Simulation summary

Task: estimate the r2SCAN+rVV10 result for As3PtTe4Y8 in No. 166.
Answer: worst-axis resistivity scaling figure of merit ρ0 × λ 44.2 ×10⁻¹⁶ Ω m² and spin polarization of the current -14 %

Task: estimate the DFT (r2SCAN) result for AsBa2Ga2Ge2 in No. 12.
Answer: worst-axis resistivity scaling figure of merit ρ0 × λ 41.5 ×10⁻¹⁶ Ω m²

Task: estimate the DFT (r2SCAN) result for intermetallic WMo2Fe in No. 35.
Answer: worst-axis resistivity scaling figure of merit ρ0 × λ 28.5 ×10⁻¹⁶ Ω m²

Q: What does DFT (r2SCAN) give for intermetallic Pa5Zr in No. 12?
A: The worst-axis resistivity scaling figure of merit ρ0 × λ is 11.3 ×10⁻¹⁶ Ω m².

Q: What does DFT (r2SCAN) give for EuC2 (europium carbide) in No. 15?
A: The worst-axis resistivity scaling figure of merit ρ0 × λ is 349 ×10⁻¹⁶ Ω m².

Task: estimate the DFT (r2SCAN) result for Nb4GaSiC2 in P-6m2.
Answer: worst-axis resistivity scaling figure of merit ρ0 × λ 40.8 ×10⁻¹⁶ Ω m²

Task: estimate the DFT (r2SCAN) result for intermetallic Y8Co in No. 189.
Answer: worst-axis resistivity scaling figure of merit ρ0 × λ 113 ×10⁻¹⁶ Ω m²

Task: estimate the DFT (r2SCAN) result for intermetallic Ca5Au2Ga2 in No. 64.
Answer: worst-axis resistivity scaling figure of merit ρ0 × λ 29.6 ×10⁻¹⁶ Ω m²